Simulation summary

With r²SCAN, we obtain for Hf3Zr3NiSn2 [P-62m] a C11 of 211 GPa, a C12 of 69.2 GPa, a C13 of 99.1 GPa, a C33 of 149 GPa and a C44 of 88.4 GPa.
Calculations on BaZrSi2O7 [C2] with r²SCAN yield a C44 of 90.7 GPa, a C55 of 82.9 GPa, a C66 of 46.5 GPa, a C15 of -10.0 GPa, a C25 of 43.0 GPa and a C35 of 13.0 GPa.
With r²SCAN, we obtain for KMg(NH)(NH₂) [No. 62] a C44 of 12.6 GPa, a C55 of 17.2 GPa and a C66 of 13.5 GPa.
With r2SCAN+rVV10, we obtain for Cs₂AgNbSe₄ [No. 70] a C11 of 56.6 GPa, a C12 of 14.0 GPa, a C13 of 7.6 GPa, a C22 of 23.0 GPa, a C23 of 11.0 GPa and a C33 of 25.6 GPa.
With r²SCAN, we obtain for Zr₆Co₅Ru [No. 65] a C11 of 232 GPa, a C12 of 101 GPa, a C13 of 93.3 GPa, a C22 of 231 GPa, a C23 of 92.0 GPa and a C33 of 239 GPa.
Calculations on In8Ga [I4/mmm] with r²SCAN yield a C11 of 52.4 GPa, a C12 of 34.7 GPa, a C13 of 46.2 GPa, a C33 of 36.5 GPa, a C44 of 5.0 GPa and a C66 of 2.0 GPa.
Calculations on Sc₃RhZn [No. 63] with r²SCAN yield a C44 of 45.5 GPa, a C55 of 35.4 GPa and a C66 of 50.3 GPa.
Calculations on Pr3Os [Pnma] with r²SCAN yield a C44 of 10.6 GPa, a C55 of 28.1 GPa and a C66 of 24.4 GPa.
Calculations on TlLuGeS₃ [No. 11] with r2SCAN+rVV10 yield a C46 of 8.0 GPa.
Calculations on Zn₄Ga₄Al₃ [No. 2] with r²SCAN yield a C11 of 110 GPa, a C12 of 41.3 GPa, a C13 of 53.4 GPa, a C22 of 101 GPa, a C23 of 70.3 GPa and a C33 of 123 GPa.
With r²SCAN, we obtain for Gd₂OSe₂ [No. 62] a C11 of 104 GPa, a C12 of 38.3 GPa, a C13 of 43.8 GPa, a C22 of 144 GPa, a C23 of 45.3 GPa and a C33 of 143 GPa.
Calculations on LaMgZn₁₀ [No. 47] with r²SCAN yield a C11 of 170 GPa, a C12 of 56.9 GPa, a C13 of 25.8 GPa, a C22 of 132 GPa, a C23 of 47.3 GPa and a C33 of 148 GPa.
With r2SCAN+rVV10, we obtain for MnH₂C₆O₄S [No. 15] a C11 of 47.6 GPa, a C12 of 9.2 GPa, a C13 of 26.3 GPa, a C22 of 42.8 GPa, a C23 of 11.0 GPa and a C33 of 45.6 GPa.
With r²SCAN, we obtain for ErIrSi [No. 62] a C11 of 270 GPa, a C12 of 83.7 GPa, a C13 of 126 GPa, a C22 of 277 GPa, a C23 of 134 GPa and a C33 of 223 GPa.
With r2SCAN+rVV10, we obtain for Y5InSe4 [I4/m] a C11 of 164 GPa, a C12 of 38.1 GPa, a C13 of 20.2 GPa, a C33 of 189 GPa, a C44 of 28.5 GPa and a C66 of 46.6 GPa.
With r2SCAN+rVV10, we obtain for TlGdSe₂ [No. 166] a C11 of 80.4 GPa, a C12 of 22.9 GPa, a C13 of 30.5 GPa, a C33 of 74.8 GPa, a C44 of 29.7 GPa and a C14 of 12.1 GPa.
With r²SCAN, we obtain for BaAg₂ZnSn [No. 44] a C11 of 87.8 GPa, a C12 of 22.8 GPa, a C13 of 46.3 GPa, a C22 of 88.9 GPa, a C23 of 46.1 GPa and a C33 of 76.5 GPa.
With r²SCAN, we obtain for CaP2S6 [C2/c] a C11 of 51.7 GPa, a C12 of 15.0 GPa, a C13 of 5.0 GPa, a C22 of 40.2 GPa, a C23 of 21.1 GPa and a C33 of 57.2 GPa.
With r²SCAN, we obtain for Mg3Ir2Cu [Cmmm] a C44 of 98.5 GPa, a C55 of 97.4 GPa and a C66 of 32.8 GPa.
With r²SCAN, we obtain for ZrNb [No. 129] a C11 of 197 GPa, a C12 of 75.5 GPa, a C13 of 87.0 GPa, a C33 of 161 GPa, a C44 of 12.0 GPa and a C66 of 29.6 GPa.
With r²SCAN, we obtain for InGeF₅ [No. 71] (remark: elastically unstable) a C44 of -1.4 GPa, a C55 of 10.7 GPa and a C66 of 8.9 GPa.
With r²SCAN, we obtain for La₂Ir₄InSn₃ [No. 115] a C11 of 162 GPa, a C12 of 117 GPa, a C13 of 115 GPa, a C33 of 193 GPa, a C44 of 29.6 GPa and a C66 of 36.0 GPa.
With r²SCAN, we obtain for RhPdZn₆ [No. 123] a C11 of 164 GPa, a C12 of 132 GPa, a C13 of 126 GPa, a C33 of 166 GPa, a C44 of 71.6 GPa and a C66 of 78.6 GPa.
With r²SCAN, we obtain for YbOs₂ [No. 194] a C11 of 297 GPa, a C12 of 195 GPa, a C13 of 181 GPa, a C33 of 255 GPa and a C44 of 58.2 GPa.